First-principles data

r²SCAN run on Ag2HgGeS4 (Pc) finished: elastic tensor component C44 = 12.9 GPa, elastic tensor component C55 = 14.2 GPa, elastic tensor component C66 = 12.9 GPa, elastic tensor component C15 = 1.0 GPa, elastic tensor component C25 = 0.1 GPa, elastic tensor component C35 = 0.6 GPa
r2SCAN+rVV10 run on C2H5N4O3PZn (P21/c) finished: elastic tensor component C11 = 48.1 GPa, elastic tensor component C12 = 18.0 GPa, elastic tensor component C13 = 21.3 GPa, elastic tensor component C22 = 22.0 GPa, elastic tensor component C23 = 12.6 GPa, elastic tensor component C33 = 44.8 GPa
r²SCAN run on Ta4Rh5Sb5 (I-4) finished: elastic tensor component C16 = -9.7 GPa
r²SCAN run on RhPt3Ge4 (Pm) finished: elastic tensor component C11 = 263 GPa, elastic tensor component C12 = 145 GPa, elastic tensor component C13 = 118 GPa, elastic tensor component C22 = 226 GPa, elastic tensor component C23 = 128 GPa, elastic tensor component C33 = 245 GPa
r²SCAN run on Sc2Pd2Ga3Ge (Cm) finished: elastic tensor component C46 = 1.0 GPa
r2SCAN+rVV10 run on C6H8O4 (P-1) finished: elastic tensor component C44 = 14.2 GPa, elastic tensor component C55 = 5.5 GPa, elastic tensor component C66 = 7.1 GPa, elastic tensor component C14 = -2.4 GPa, elastic tensor component C15 = 0.1 GPa, elastic tensor component C16 = 2.1 GPa
r²SCAN run on Hf3NiPd2Al3 (P-62m) finished: elastic tensor component C11 = 253 GPa, elastic tensor component C12 = 92.8 GPa, elastic tensor component C13 = 126 GPa, elastic tensor component C33 = 207 GPa, elastic tensor component C44 = 103 GPa
r2SCAN+rVV10 run on β-K2SO4-type Cs2ZnCl4 finished: elastic tensor component C44 = 6.2 GPa, elastic tensor component C55 = 7.2 GPa, elastic tensor component C66 = 7.9 GPa
r²SCAN run on CsTlO2 (R-3m) finished: elastic tensor component C11 = 119 GPa, elastic tensor component C12 = 87.7 GPa, elastic tensor component C13 = 42.7 GPa, elastic tensor component C33 = 139 GPa, elastic tensor component C44 = 24.0 GPa, elastic tensor component C14 = -7.6 GPa
r²SCAN run on Mg3TiTa3N8 (R-3m) finished: elastic tensor component C11 = 507 GPa, elastic tensor component C12 = 115 GPa, elastic tensor component C13 = 75.4 GPa, elastic tensor component C33 = 336 GPa, elastic tensor component C44 = 102 GPa, elastic tensor component C14 = 11.1 GPa